First-principles data

triclinic Cr4Ti5GeO18 in P-1, No. 2 / r²SCAN+U / volume: 10.2 Å³ per atom
AgIF6 in Fm-3m / WC / computed smallest direct gap: 2.703 eV
orthorhombic ordered W0.25Mo0.75Te2 in Imm2, No. 44, +1.5% biaxial strain in the (010) plane / GW (G0W0@r²SCAN) / computed smallest direct gap: 1.211 eV
orthorhombic Ba2Pd in Pnnm, No. 58 / r2SCAN / width of hyperbolic range: 0.00 eV / mean interband ε2 from 800 to 2500 nm: 25
Ti6Ta2CN7 in R-3m / r2SCAN / shear modulus: 196 GPa / Young's modulus: 483 GPa
monoclinic Pd5AuH4 in C2/m, No. 12 / r2SCAN / reflectance (450 nm): 53 % / reflectance (550 nm): 60 % / reflectance (633 nm): 59 % / reflectance (650 nm): 60 %
trigonal ThCu2P2 in P-3m1, No. 164 / r2SCAN / highest polar longitudinal frequency: 297 cm-1
tetragonal CaIr2AlSi in P4/nmm, No. 129 / r2SCAN / interband ε2 (3 eV): 13 / interband ε2 (5 eV): 6.0
orthorhombic ZrCoGe in Pnma, No. 62, (010) face, 3.9 Å film / MACE-MPA-0 (machine-learned potential) / surface energy: 1.85 J/m²
Ta4Ni9Cu3 in Pmm2 / r2SCAN / permittivity at 633 nm (ε1): 9.2 / permittivity at 633 nm (ε2): 26
orthorhombic ordered In0.5Al0.5N in Pna21, No. 33, Sn_{In} center / HSE06 / transition level above valence band (+1/0): 2.75 eV / transition level below conduction band (+1/0): 0.03 eV
rhombohedral Sc4NiIr2 in R-3m, No. 166 / r2SCAN / states at Fermi level with spin-orbit coupling: 0.55 per eV per atom / cohesive energy with spin-orbit coupling: 5.60 eV/atom